{"compound": "Sn3MoF9", "space_group": "Cc", "method": "r2SCAN+U", "mean Bader charge (Sn) [e]": 1.60, "mean Bader charge (Mo) [e]": 2.19, "mean Bader charge (F) [e]": -0.78}
{"compound": "Am2TiO4", "space_group": "I4/mmm", "method": "r2SCAN+U", "mean Bader charge (Am) [e]": 1.64, "mean Bader charge (Ti) [e]": 2.21, "mean Bader charge (O) [e]": -1.37}
{"compound": "C₁₆H₁₀S₂", "space_group": "P1̄", "method": "r2SCAN+rVV10", "mean Bader charge (C) [e]": -0.07, "mean Bader charge (S) [e]": 0.07}
{"compound": "Ag5Au6Bi", "space_group": "Immm", "method": "DFT-r2SCAN", "mean Bader charge (Ag) [e]": 0.21, "mean Bader charge (Au) [e]": -0.27, "mean Bader charge (Bi) [e]": 0.58}
{"compound": "Zr₂Ta₃Mo", "space_group": "R3̄m", "method": "DFT-r2SCAN", "mean Bader charge (Zr) [e]": 1.27, "mean Bader charge (Ta) [e]": -0.44, "mean Bader charge (Mo) [e]": -1.23}
{"compound": "La₃Sc₇Pt₄", "space_group": "C2/m", "method": "DFT-r2SCAN", "mean Bader charge (La) [e]": 1.05, "mean Bader charge (Sc) [e]": 1.12, "mean Bader charge (Pt) [e]": -2.76}
{"compound": "Na₅PS₄Cl₂", "space_group": "Amm2", "method": "DFT-r2SCAN", "mean Bader charge (Na) [e]": 0.87, "mean Bader charge (P) [e]": 1.58, "mean Bader charge (S) [e]": -1.04, "mean Bader charge (Cl) [e]": -0.89}
{"compound": "Sr2NiPtZn6", "space_group": "Fm-3m", "method": "DFT-r2SCAN", "mean Bader charge (Sr) [e]": 1.39, "mean Bader charge (Ni) [e]": -0.74, "mean Bader charge (Pt) [e]": -1.49, "mean Bader charge (Zn) [e]": -0.09}
{"compound": "C₂₀H₂₂N₂O₁₀S₂Zn", "space_group": "C2/m", "method": "r2SCAN+rVV10", "mean Bader charge (N) [e]": -1.34, "mean Bader charge (H) [e]": 0.28, "mean Bader charge (Zn) [e]": 1.41, "mean Bader charge (C) [e]": 0.09, "mean Bader charge (O) [e]": -1.35, "mean Bader charge (S) [e]": 3.38}
{"compound": "YRh3Cu2", "space_group": "P6/mmm", "method": "DFT-r2SCAN", "mean Bader charge (Y) [e]": 1.86, "mean Bader charge (Rh) [e]": -0.57, "mean Bader charge (Cu) [e]": -0.08}
{"compound": "CsBe2VCl8", "space_group": "R-3", "method": "r2SCAN+U+rVV10", "mean Bader charge (Cs) [e]": 0.88, "mean Bader charge (Be) [e]": 1.72, "mean Bader charge (V) [e]": 1.80, "mean Bader charge (Cl) [e]": -0.77}
{"compound": "Ga₃Te₃I", "space_group": "Pnma", "method": "r2SCAN+rVV10", "mean Bader charge (Ga) [e]": 0.58, "mean Bader charge (Te) [e]": -0.43, "mean Bader charge (I) [e]": -0.44}
{"compound": "Bi2InTaO7", "space_group": "Imma", "method": "DFT-r2SCAN", "mean Bader charge (Bi) [e]": 2.01, "mean Bader charge (In) [e]": 1.99, "mean Bader charge (Ta) [e]": 3.05, "mean Bader charge (O) [e]": -1.29}
{"compound": "Fe₄Ni₁₅Rh", "space_group": "P4/mmm", "method": "DFT-r2SCAN", "mean Bader charge (Fe) [e]": 0.52, "mean Bader charge (Ni) [e]": -0.12, "mean Bader charge (Rh) [e]": -0.32}
{"compound": "Co3N", "space_group": "P6322", "method": "DFT-r2SCAN", "mean Bader charge (Co) [e]": 0.43, "mean Bader charge (N) [e]": -1.29}
{"compound": "Na₃Ba₄Mg", "space_group": "P4/mmm", "method": "DFT-r2SCAN", "mean Bader charge (Na) [e]": -0.31, "mean Bader charge (Ba) [e]": 0.60, "mean Bader charge (Mg) [e]": -1.47}
{"compound": "Hf3Ni12Sn", "space_group": "P4/mmm", "method": "DFT-r2SCAN", "mean Bader charge (Hf) [e]": 1.60, "mean Bader charge (Ni) [e]": -0.45, "mean Bader charge (Sn) [e]": 0.55}
{"compound": "Sr₃Ag₄Si₄", "space_group": "Immm", "method": "DFT-r2SCAN", "mean Bader charge (Sr) [e]": 1.41, "mean Bader charge (Ag) [e]": -0.55, "mean Bader charge (Si) [e]": -0.51}
{"compound": "BaPdAu", "space_group": "P-6m2", "method": "DFT-r2SCAN", "mean Bader charge (Ba) [e]": 1.35, "mean Bader charge (Pd) [e]": -0.59, "mean Bader charge (Au) [e]": -0.77}
{"compound": "La2Ga3Al3", "space_group": "Pm", "method": "DFT-r2SCAN", "mean Bader charge (La) [e]": 1.33, "mean Bader charge (Ga) [e]": -0.92, "mean Bader charge (Al) [e]": 0.03}
{"compound": "Sr₂Zn₃In", "space_group": "Fmmm", "method": "DFT-r2SCAN", "mean Bader charge (Sr) [e]": 1.36, "mean Bader charge (Zn) [e]": -0.60, "mean Bader charge (In) [e]": -0.92}
{"compound": "RbEuBi", "space_group": "P4/nmm", "method": "r2SCAN+rVV10", "mean Bader charge (Rb) [e]": 0.72, "mean Bader charge (Eu) [e]": 1.17, "mean Bader charge (Bi) [e]": -1.90}
{"compound": "ZnFe₂F₆", "space_group": "P4₂/mnm", "method": "r2SCAN+U", "mean Bader charge (Zn) [e]": 1.53, "mean Bader charge (Fe) [e]": 1.61, "mean Bader charge (F) [e]": -0.79}
{"compound": "DyNi₄Au", "space_group": "F4̄3m", "method": "DFT-r2SCAN", "mean Bader charge (Dy) [e]": 1.58, "mean Bader charge (Ni) [e]": -0.22, "mean Bader charge (Au) [e]": -0.69}